With DFT (PBE), we obtain for ZrHfSi2 (Pmc21) a unit-cell volume of 139.6 Å³, a number of formula units Z of 2 and a volume per atom of 17.45 Å³.
Calculations on Hf5CuPb3 (P63/mcm) with r2SCAN meta-GGA yield a unit-cell volume (Z = 2) of 380.3 Å³.